Simulation summary

## tungsten digermanide(102) surface (Pnma), top layer Ge, then Ge and Ge
r2SCAN meta-GGA results
displacement of surface germanium atoms away from the middle of the slab: -0.33 Å

## calcium cyanamide(010) surface (Pnma), top layer CaCN2, then CaCN2
r2SCAN meta-GGA results
displacement of surface calcium atoms away from the middle of the slab: -0.20 Å
displacement of surface carbon atoms away from the middle of the slab: -0.06 Å
displacement of surface nitrogen atoms away from the middle of the slab: -0.07 Å

## A15 IrV3(100) surface (Pm-3n), top layer a half-occupied layer of V, then V2Ir
r2SCAN meta-GGA results
displacement of surface vanadium atoms away from the middle of the slab: -0.17 Å

## BaSbF5(010) surface (Pbcm), top layer 2 F, then Sb
r2SCAN meta-GGA results
displacement of surface fluorine atoms away from the middle of the slab: -0.16 Å

## calcium scandate(100) surface (Pnma), top layer Ca, then O
r2SCAN meta-GGA results
displacement of surface calcium atoms away from the middle of the slab: -0.29 Å

## Ti3ZrCa4Si4O20(01-1) surface (P-1), top layer O, then O and Ca2Si2O2
r2SCAN meta-GGA results
displacement of surface oxygen atoms away from the middle of the slab: -0.38 Å

## AuAgTe4(010) surface (P2/c), top layer Ag, then 2 Te
r2SCAN+rVV10 results
displacement of surface silver atoms away from the middle of the slab: -0.75 Å

## NaH4PO8S(001) surface (P2_1), top layer H, then O, O and P
r2SCAN+rVV10 results
displacement of surface hydrogen atoms away from the middle of the slab: -0.19 Å

## UPr2Se5(100) surface (Pnma), top layer a half-occupied layer of Se, then U
r2SCAN+rVV10 results
displacement of surface selenium atoms away from the middle of the slab: -0.11 Å

## SnGeTe2(10-14) surface (R-3m), top layer SnGeTe2, then SnGeTe2
r2SCAN+rVV10 results
displacement of surface tellurium atoms away from the middle of the slab: 0.03 Å
displacement of surface germanium atoms away from the middle of the slab: -0.19 Å
displacement of surface tin atoms away from the middle of the slab: -0.08 Å

## NiO4F2(010) surface (Pca2_1), top layer a half-occupied layer of O, then O, F, Ni, O, OF, OF, O, Ni, F, O, 2 O and O
r2SCAN+rVV10 results
displacement of surface oxygen atoms away from the middle of the slab: 0.83 Å

## Ag2GeS3(100) surface (Cmc2_1), top layer AgS, then GeS
r2SCAN meta-GGA results
displacement of surface silver atoms away from the middle of the slab: -0.59 Å
displacement of surface sulfur atoms away from the middle of the slab: 0.05 Å

## ZnDyCsSe3(011) surface (Cmcm), top layer Zn, then Se, Se, Se and Cs
r2SCAN+rVV10 results
displacement of surface zinc atoms away from the middle of the slab: -0.35 Å

## SrSbAs(100) surface (P2_1/m), top layer Sr, then Sb
r2SCAN+rVV10 results
displacement of surface strontium atoms away from the middle of the slab: -0.38 Å

## Ag2TiO3 (C2/c), (110) surface, ending in half a plane of Ag over O
r2SCAN meta-GGA results
displacement of surface silver atoms away from the middle of the slab: -0.36 Å

## Al5C3N (P63/mmc), (10-10) surface, ending in Al3C2 over Al4C2N2
r2SCAN meta-GGA results
displacement of surface carbon atoms away from the middle of the slab: 0.06 Å